Computed values

* Ag2InGaSe4 [I-4], point defect In_{Ag}, on the 2a site, fractional coordinates 0, 0, 0: hybrid DFT (HSE06) (remark: further charges may be stable) transition level above valence band (+2/+1) 1.14 eV, transition level below conduction band (+2/+1) 0.05 eV, transition level above valence band (+1/0) 1.17 eV, transition level below conduction band (+1/0) 0.01 eV
* Ni5Pt2 [C2/c]: DFT (r2SCAN) mean Bader charge (Ni) 0.23 e, mean Bader charge (Pt) -0.57 e
* AgMnPuO6 [P-31c]: r²SCAN+U sizes of spin moments (with spin-orbit coupling, Mn) 2.61 μB, sizes of spin moments (with spin-orbit coupling, Pu) 1.34 μB, net spin moment (with spin-orbit coupling) 3.94 μB per formula unit
* Hf4CO [P21/c]: DFT (r2SCAN) unscreened plasma energy of free electrons 2.93 eV, least unscreened plasma energy over polarisations 2.38 eV, lowest plasmon 17.08 eV, sunlight absorbed by an opaque piece 49 %, daylight through a 10 nm film 35 %, width of hyperbolic range 0.00 eV